First-principles data

MoW2TaSi8 (C2/m), neutral Ta on the W site, supercell size: 36 atoms
functional: HISS
density of states N(E) averaged over approximately EF ± 0.4 eV: 0.171 states/eV per atom

In2AgAsS2 (I-4m2), N substitutional on S, under the most favorable growth conditions for the defect
functional: r2SCAN+rVV10 with HSE06 band edges
remark: further charges may be stable
formation energy (charge +1, Fermi level at VBM): 4.03 eV
formation energy (charge 0, Fermi level at VBM): 3.30 eV
formation energy (charge -1, Fermi level at VBM): 3.87 eV

RhNiLaAs2 (P4/nmm)
functional: r2SCAN meta-GGA
average La Bader charge: 1.58 e
average Ni Bader charge: -0.16 e
average Rh Bader charge: -0.40 e
average As Bader charge: -0.51 e

Sn2PtFeNb2 (I-42d)
functional: DFT (PBEsol)
remark: doubtful
static k value: 39.2

RhMo2Ta3 (P4/mmm)
functional: r2SCAN meta-GGA
shear modulus: 76.0 GPa
Young's modulus: 207 GPa
Poisson ratio (ν): 0.36
theoretical density: 14.1 g/cc
inverse volume compressibility: 244 GPa
universal anisotropy index A^U: 0.72

GaCu3Y4 (Pmm2)
functional: r2SCAN meta-GGA
nearest-neighbour spacing d(Cu–Cu): 2.62 angstrom
distance between the nearest copper and gallium atoms: 2.67 angstrom
distance between the nearest yttrium and copper atoms: 2.86 angstrom

Co2Au2In3Sb3 (P3m1)
functional: DFT (PBEsol)
remark: without LO-TO splitting
ω_max(Γ): 221 cm-1

Ga2Ag5Ca2 (P4/mmm)
functional: r2SCAN meta-GGA
colour parameter L*: 88
CIELAB red-green coordinate a*: -1
b* coordinate in CIELAB colour space: 5
metric chroma C*ab: 5